Computed values

We ran r2SCAN+rVV10 on the calcium lanthanum yttrium selenide Ca2LaYSe4 (P2/m, #10) and found that its elastic constant (C44) is 56.3 GPa, its elastic constant (C55) is 55.6 GPa, its elastic constant (C66) is 41.9 GPa, its elastic constant (C15) is -21.2 GPa, its elastic constant (C25) is 21.8 GPa and its elastic constant (C35) is 0.4 GPa.
We ran r2SCAN+rVV10 on a film of P2_13 PtAl(100) on Pnma GeS(001) (remark: this method failed a lab check: work of separation) and found that its work of separation is 0.81 J/m².